{"formula": "PbMo₆O₁₂ (213̄1) surface", "sg": "R3̄", "xc": "r2SCAN", "remark": "perhaps lowered by a distortion", "surface energy γ [J/m^2]": 0.62}
{"formula": "cubic ZnAl₂O₄ (111) on a hexagonal MoSe₂ (0001) substrate", "xc": "r²SCAN+rVV10", "minimum atom–atom distance between film and substrate [Å]": 2.38}
{"formula": "Y₄Rh₃Pd", "sg": "P4/mmm", "xc": "r²SCAN+SOC", "formation energy per atom [eV atom⁻¹]": -0.89}
{"formula": "CaBiO2I", "sg": "Cmcm", "xc": "r2SCAN", "convex hull distance ΔE_hull [meV/atom]": 0.0, "cohesive energy [eV atom⁻¹]": 4.26, "D_calc [g/cc]": 6.23, "E_form (SOC) [eV atom⁻¹]": -1.908}
{"formula": "RbCuCrTe₂", "sg": "I4̄m2", "xc": "PBEsol", "near-Fermi-level density of states (DOS, window half-width ≈ 0.2 eV) [states/eV per atom]": 0.413, "near-EF spin polarization [%]": 100, "maximum spin magnetic moment on a single atom [μB]": 3.508}
{"formula": "ZnBe₂Se₃", "sg": "Cc", "case": "Se on the Zn site (SeZn), defect formation energy minimized over growth conditions", "xc": "r²SCAN with HSE06 band edges", "formation energy with the Fermi level at midgap [eV]": 2.30}
{"formula": "LaY₂Se₃", "sg": "P3̄m1", "xc": "r²SCAN+rVV10", "Fermi-level density of states [per eV per atom]": 0.53}
{"formula": "non-crystalline ZnO-SiO₂-GeO₂ (30 mol% SiO₂ and 13 mol% GeO₂, balance ZnO)", "xc": "r²SCAN+rVV10", "remark": "a learned potential made the glass", "average BEC of Ge [e]": 3.26, "average BEC of O [e]": -1.80, "average BEC of Si [e]": 3.20, "average BEC of Zn [e]": 2.09}
{"formula": "YNbSi (100) surface", "sg": "P4/nmm", "case": "9.9 Å thick film", "xc": "LDA", "near-Fermi-level density of states (DOS, window half-width ≈ 0.2 eV) [states/eV per atom]": 1.083}
{"formula": "Y₆Ag₂C", "sg": "P2₁/c", "xc": "r2SCAN", "resistivity–mean free path product along the worst axis [×10⁻¹⁶ Ω m²]": 36.4}
{"formula": "RbSr₂IrO₅", "sg": "Immm", "xc": "r2SCAN", "hole mass along the a-axis [mₑ]": 1.1, "b-axis hole effective mass [mₑ]": 26, "hole mass parallel to the c-axis [mₑ]": 28}
{"formula": "EuIrTlH₆", "sg": "F4̄3m", "xc": "r2SCAN", "absolute local spin moment on Eu including SOC [μB]": 6.80, "total spin magnetic moment with spin-orbit coupling [μB per formula unit]": 6.98}
{"formula": "YAgSnS₄", "sg": "Imma", "xc": "r2SCAN", "percent change in lattice parameter a per 1% change in volume": 0.33, "percent change in lattice parameter b per 1% change in volume": 0.33, "% change in c per 1% change in cell volume": 0.34}
{"formula": "LiTiF₅", "sg": "C2/c", "case": "F-site vacancy (VF), site (0.03, 0.26, 0.46), multiplicity 8, Wyckoff letter f", "xc": "r²SCAN with HSE06 band edges", "remark": "further charges may be stable; Its formation energy is below zero at every Fermi level, so either the crystal takes up this defect in bulk, or a competing phase that would limit it isn't listed", "ZPL for capture of a valence-band hole (initial charge state 0) [eV]": 3.75, "lattice reorganization energy λ (h⁺ capture, initial q = 0) [eV]": 1.62, "mean phonon energy of the q → q + 1 hole-capture transition with q = 0 [meV]": 73, "lower-bound Huang-Rhys factor for capture of a hole by the defect with charge 0": 22.3, "classical barrier ΔEb for non-radiative hole capture in the 0 charge state [eV]": 0.70, "luminescence peak if a centre of charge 0 captures a hole radiatively [eV]": 2.13}
{"formula": "Ho₂TcH₆", "sg": "Fm3̄m", "xc": "r2SCAN", "remark": "4f moments left out", "largest atom-resolved magnetic moment [μB]": 0.09, "μ0M [T]": 0.05, "magnitude of the spin polarisation of the Fermi-level density of states [%]": 14}
{"formula": "CsCaInBr₂Cl₄", "sg": "C2", "xc": "PBEsol", "ε(0)": 6.4}
{"formula": "Ca₂LaPt₂", "sg": "P2₁/m", "xc": "r2SCAN", "La 5d orbital occupancy per atom": 2.3, "occupied La 5d band center relative to the Fermi level [eV]": -2.42, "La 4f orbital occupancy per atom": 0.2, "occupied La 4f band center relative to the Fermi level [eV]": -2.55, "Pt 5d orbital occupancy per atom": 9.2, "occupied Pt 5d band center relative to the Fermi level [eV]": -3.14}
{"formula": "dhcp iron(I) hydride", "xc": "r2SCAN", "unscreened Drude ħω_p [eV]": 5.17, "minimum principal-axis bare plasma energy ħω_p,min [eV]": 4.70, "lowest volume plasmon energy Ep [eV]": 21.26, "solar absorptance αs (opaque) [%]": 42, "luminous transmittance T_lum for a 10 nm thin film [%]": 26, "width of the energy range where the principal components of Re ε differ in sign [eV]": 0.00}
{"formula": "Ta₆Mn₅Ru", "sg": "Immm", "xc": "r2SCAN", "mean Bader effective charge QB of Ta [e]": 0.83, "mean Bader effective charge QB of Mn [e]": -0.68, "mean Bader effective charge QB of Ru [e]": -1.58}
{"formula": "indium(II) bromide", "sg": "Pnna", "xc": "r²SCAN+rVV10", "distance between the nearest indium and bromine atoms [Å]": 2.52}
{"formula": "Al0.79Sr0.21O1.4 glass", "xc": "r²SCAN+rVV10", "remark": "a learned potential made the glass; this method failed its lab check; its conductivities tend to be low", "Allen–Feldman thermal conductivity κAF at T = 100 K [W/m·K]": 0.450, "Allen–Feldman thermal conductivity κAF at T = 150 K [W/m·K]": 0.664, "Allen–Feldman thermal conductivity κAF at T = 200 K [W/m·K]": 0.821, "Allen–Feldman thermal conductivity κAF at T = 250 K [W/m·K]": 0.935, "Allen–Feldman thermal conductivity κAF at T = 400 K [W/m·K]": 1.13, "Allen–Feldman thermal conductivity κAF at T = 500 K [W/m·K]": 1.19}
{"formula": "TlAgTe", "sg": "Pnma", "xc": "r²SCAN+SOC", "r²SCAN energy gap with spin-orbit interaction [eV]": 0.61}
{"formula": "Ag₄NiTe₄", "sg": "Immm", "xc": "r²SCAN+rVV10", "magnetization M [Bohr magnetons per atom]": 0.00}
{"formula": "Fe5AgSe2", "sg": "Cmcm", "xc": "r²SCAN+rVV10", "formation energy per atom [eV atom⁻¹]": -0.10}